crystal; space group; case; functional; result
TaVH₃; P4/nmm, no. 129; element: H; PET-OMat, harmonic, on a structure that the potential relaxed and DFT didn't; "ratio of the lowest phonon gap's upper edge to its lower (1 if there is no gap) by a learned potential 4.13; zero-point energy by a learned potential 155.3 meV per atom; vibrational entropy at 298 K by a learned potential 69.0 J/(mol K); mean frequency of H's vibrations by a learned potential 1275 cm⁻¹; mean force constant of H by a learned potential 97 N/m; root-mean-square displacement of H along one axis at 0 K by a learned potential 0.117 Å"
YNi₄B; P6/mmm, no. 191; -; PET-MAD, harmonic, on a structure that the potential relaxed and DFT didn't; "ratio of the lowest phonon gap's upper edge to its lower (1 if there is no gap) by a learned potential 1.4; zero-point energy by a learned potential 45.1 meV per atom; vibrational entropy at 298 K by a learned potential 159.6 J/(mol K)"
AgCuIn2I4; I-42m; element: Cu; PET-MAD, harmonic (on a structure that the potential relaxed and DFT didn't); "ratio of the lowest phonon gap's upper edge to its lower (1 if there is no gap) by a learned potential 1.08; zero-point energy by a learned potential 11.5 meV per atom; vibrational entropy at 298 K by a learned potential 480.8 J/(mol K); harmonic heat capacity at 298 K by a learned potential 197.6 J/(mol K); mean frequency of Cu's vibrations by a learned potential 81 cm⁻¹"
TaH; Cccm, no. 66; element: H; a learned potential, harmonic, on a structure that the potential relaxed and DFT didn't; "ratio of the lowest phonon gap's upper edge to its lower (1 if there is no gap) by a learned potential 5.29; zero-point energy by a learned potential 140.8 meV per atom; vibrational entropy at 298 K by a learned potential 37.6 J/(mol K); mean frequency of H's vibrations by a learned potential 1376 cm⁻¹; root-mean-square displacement of H along one axis at 298 K by a learned potential 0.122 Å"
RbAu3S2; P-3m1; element: Rb; a learned potential, harmonic, on a structure that the potential relaxed and DFT didn't; "ratio of the lowest phonon gap's upper edge to its lower (1 if there is no gap) by a learned potential 2.53; zero-point energy by a learned potential 26.3 meV per atom; vibrational entropy at 298 K by a learned potential 273.0 J/(mol K); mean frequency of Rb's vibrations by a learned potential 57 cm⁻¹; root-mean-square displacement of Rb along one axis at 298 K by a learned potential 0.183 Å"
Tl8Co3Cl14; C2; -; a learned potential, harmonic, on a structure that the potential relaxed and DFT didn't; "ratio of the lowest phonon gap's upper edge to its lower (1 if there is no gap) by a learned potential 1.34; zero-point energy by a learned potential 21.2 meV per atom; vibrational entropy at 298 K by a learned potential 1190 J/(mol K)"
Ba₂AuCdPb₆; Amm2, no. 38; element: Ba; a learned potential, harmonic, on a structure that the potential relaxed and DFT didn't; "ratio of the lowest phonon gap's upper edge to its lower (1 if there is no gap) by a learned potential 1.12; zero-point energy by a learned potential 12.6 meV per atom; vibrational entropy at 298 K by a learned potential 571 J/(mol K); mean frequency of Ba's vibrations by a learned potential 52 cm⁻¹; root-mean-square displacement of Ba along one axis at 298 K by a learned potential 0.186 Å"
Ca₂BN₂(N₃); R3̄m, no. 166; -; PET-MAD, harmonic (on a structure that the potential relaxed and DFT didn't); "ratio of the lowest phonon gap's upper edge to its lower (1 if there is no gap) by a learned potential 1.37; zero-point energy by a learned potential 94.5 meV per atom; vibrational entropy at 298 K by a learned potential 159.2 J/(mol K); harmonic heat capacity at 298 K by a learned potential 138.4 J/(mol K)"
YNiPdAl₃; P6̄m2, no. 187; element: Y; a learned potential, harmonic, on a structure that the potential relaxed and DFT didn't; "ratio of the lowest phonon gap's upper edge to its lower (1 if there is no gap) by a learned potential 1.1; zero-point energy by a learned potential 37.9 meV per atom; vibrational entropy at 298 K by a learned potential 176.4 J/(mol K); mean frequency of Y's vibrations by a learned potential 135 cm⁻¹; root-mean-square displacement of Y along one axis at 298 K by a learned potential 0.076 Å"
YSnGe; Cmcm; element: Sn; a learned potential, harmonic, on a structure that the potential relaxed and DFT didn't; "ratio of the lowest phonon gap's upper edge to its lower (1 if there is no gap) by a learned potential 1; zero-point energy by a learned potential 24.4 meV per atom; vibrational entropy at 298 K by a learned potential 115.5 J/(mol K); mean frequency of Sn's vibrations by a learned potential 109 cm⁻¹; root-mean-square displacement of Sn along one axis at 298 K by a learned potential 0.092 Å"
LiPd₂H₂; I4/mmm, no. 139; element: H; a learned potential, harmonic, on a structure that the potential relaxed and DFT didn't; "ratio of the lowest phonon gap's upper edge to its lower (1 if there is no gap) by a learned potential 1.32; zero-point energy by a learned potential 73.1 meV per atom; vibrational entropy at 298 K by a learned potential 106.5 J/(mol K); mean frequency of H's vibrations by a learned potential 688 cm⁻¹; root-mean-square displacement of H along one axis at 298 K by a learned potential 0.175 Å"
KCu₄Se₄; I4/m, no. 87; element: K; a learned potential, harmonic, on a structure that the potential relaxed and DFT didn't; "ratio of the lowest phonon gap's upper edge to its lower (1 if there is no gap) by a learned potential 1.12; zero-point energy by a learned potential 24.5 meV per atom; vibrational entropy at 298 K by a learned potential 370.8 J/(mol K); mean frequency of K's vibrations by a learned potential 101 cm⁻¹; root-mean-square displacement of K along one axis at 298 K by a learned potential 0.162 Å"